Simulation summary

| crystal | space group | method | remark | result |
|---|---|---|---|---|
| C10H24Cu2N4O8 | P-1 | HSE06+D3(BJ) | not the ground state | unit cell volume 407.0 Å³; number of atoms in the cell 48 |
| Ca6MgTl | R-3m | r²SCAN | - | unit cell volume (hexagonal axes) 828.1 Å³; number of formula units Z 3; volume per atom 34.50 Å³ |
| TeBr2 (tellurium(II) bromide) | Cmcm | r²SCAN+D4 | - | unit-cell volume (Z = 4) 400.9 Å³; volume per atom 33.41 Å³ |
| Sr2RhZn | R3m | SevenNet-l3i5 (machine-learned potential) | - | unit cell volume (hexagonal axes) 409.6 Å³; number of atoms in the cell 12 |
| MnFe2Co3 | C2/m | MACE-MPA-0 (machine-learned potential) | - | cell volume 137.7 Å³; number of atoms in the cell 12 |
| Sr3Pt3P8 | I-43m | r²SCAN | - | unit cell volume (Z = 4) 1168 Å³ |
| fluorite-type PtSn2 | - | r²SCAN | - | cell volume 272.6 Å³; number of atoms in the cell 12 |
| Y4Bi2F | I4/mmm | r²SCAN | - | volume of the conventional unit cell (Z = 2) 370.6 Å³; volume per atom 26.47 Å³ |
| Nb2MoO8 | P1 | HSE | - | unit-cell volume (11 atoms) 153.7 Å³ |
| Th(SeO3)(SeO4) | P21/c | r²SCAN | - | cell volume (40 atoms) 598.4 Å³; volume per atom 14.96 Å³ |
| ordered BiAsSe1.5Te1.5 | Cm | PBE+D3(BJ) | - | volume of the unit cell 562.6 Å³; number of atoms in the cell 20 |
| ScBN2 | P-6m2 | r²SCAN+rVV10 | - | volume of the unit cell (4 atoms) 58.26 Å³ |
| HfTaN3 | Pnma | r²SCAN | - | cell volume V (Z = 4) 211.2 Å³; volume per atom 10.56 Å³ |
| Ti2HfNbC4 | P4mm | OFR2 | - | unit cell volume 87.75 Å³; number of formula units Z 1 |
| ordered MoSe1.5Te0.5 | P-3m1 | optB88-vdW | - | volume of the unit cell (12 atoms) 274.7 Å³ |
| Na2CoOTe | Ima2 | r²SCAN | - | unit cell volume (Z = 4) 356.4 Å³ |
| EuSn5I12 | C2/m | r²SCAN+rVV10 | - | volume of the conventional unit cell 1484 Å³; number of formula units Z 2 |
| RbKPaBr6 | P-31c | r²SCAN+rVV10 | - | volume of the conventional unit cell 731.5 Å³; number of formula units Z 2 |
| Hf3Pd4Ge4 | Immm | r²SCAN | - | unit cell volume 368.9 Å³; number of formula units Z 2; volume per atom 16.77 Å³ |
| GdScSn | I4/mmm | PET-OMat-S (machine-learned potential) | - | unit cell volume 328.5 Å³; number of formula units Z 4 |
| SrYNiO4 | I4mm | r²SCAN+U | - | unit cell volume (Z = 2) 170.0 Å³ |
| Sr4CaO5 | I4/m | rigid-ion Morse (force field) | - | cell volume V 326.3 Å³; number of formula units Z 2; volume per atom 16.31 Å³ |
| B4As3N | P-43m | PET-MAD-S 1.6 (machine-learned potential) | - | unit cell volume (Z = 1) 91.81 Å³ |
| ordered Al0.75Ga0.25P0.5As0.25Sb0.25 | Pmm2 | HSE | - | volume of the conventional unit cell 184.7 Å³; number of atoms in the cell 8; volume per atom 23.09 Å³ |